Simulation summary

We ran r2SCAN+U on Sr3Fe2NbO9 (space group P-3m1) and found that its average net Bader charge per Sr atom is 1.64 e, its average net Bader charge per Fe atom is 1.97 e, its average net Bader charge per Nb atom is 2.82 e and its average net Bader charge per O atom is -1.30 e.

When Y11Mg9Pt4 (space group Cmmm) is calculated with r2SCAN meta-GGA, the average net Bader charge per Y atom is 1.26 e, the average net Bader charge per Mg atom is -0.16 e and the average net Bader charge per Pt atom is -2.97 e.